DFT results

Y3Mg2Au3 in P63/mcm by r2SCAN -> distance between nearest magnesium atoms 2.89 Å, shortest Y–Au distance 2.93 Å
CrPtO$_{4}$ in No. 109 by r2SCAN -> shortest Cr–O distance 1.91 Å, shortest Pt–O distance 1.96 Å
Fe$_{2}$Tl$_{2}$Cl$_{7}$ in No. 8 by r2SCAN+U+rVV10 -> shortest Fe–Cl distance 2.20 Å, shortest Tl–Cl distance 3.10 Å
Li5HF4 in R-3m by r2SCAN -> shortest Li–F distance 1.99 Å, shortest Li–H distance 2.01 Å
GaBeAcO$_{4}$ in No. 82 by r2SCAN -> shortest Be–O distance 1.64 Å, shortest Ga–O distance 1.84 Å, shortest Ac–O distance 2.49 Å
Al$_{3}$PtPd$_{2}$Hf$_{3}$ in No. 174 by r2SCAN -> shortest Pd–Al distance 2.55 Å, shortest Pt–Al distance 2.70 Å, shortest Hf–Pt distance 2.76 Å, shortest Hf–Pd distance 2.78 Å
Pt$_{2}$Sr$_{2}$Si in No. 15 by r2SCAN -> shortest Pt–Si distance 2.49 Å, shortest Sr–Pt distance 3.12 Å
NaMnCl3 in R-3 by r2SCAN+U -> shortest Mn–Cl distance 2.53 Å, shortest Na–Cl distance 2.73 Å
Tm$_{2}$SmNa$_{3}$O$_{6}$ in No. 12 by r2SCAN -> shortest Tm–O distance 2.25 Å, shortest Sm–O distance 2.34 Å, shortest Na–O distance 2.44 Å
Sc$_{2}$GeSe in No. 59 by r2SCAN -> shortest Sc–Ge distance 2.67 Å, shortest Sc–Se distance 2.75 Å
VSnLi$_{2}$Br$_{6}$ in No. 146 by r2SCAN+U+rVV10 -> shortest Li–Br distance 2.64 Å, shortest V–Br distance 2.65 Å, shortest Sn–Br distance 2.93 Å
RhCuNa$_{2}$F$_{8}$ in No. 12 by r2SCAN+U -> shortest Cu–F distance 1.83 Å, shortest Rh–F distance 1.89 Å, shortest Na–F distance 2.21 Å
AlCd$_{3}$Sc$_{4}$ in No. 123 by r2SCAN -> shortest Sc–Al distance 2.96 Å, shortest Sc–Cd distance 3.03 Å
PtEuBa$_{2}$O$_{6}$ in No. 225 by r2SCAN -> shortest Pt–O distance 1.98 Å, shortest Eu–O distance 2.24 Å, shortest Ba–O distance 2.98 Å
Os$_{2}$KO$_{8}$ in No. 2 by r2SCAN+rVV10 -> shortest Os–O distance 1.71 Å, shortest K–O distance 2.75 Å
Ga$_{4}$Ag$_{5}$Cu in No. 12 by r2SCAN -> shortest Cu–Ga distance 2.48 Å, shortest Ag–Ga distance 2.63 Å, distance between nearest gallium atoms 2.65 Å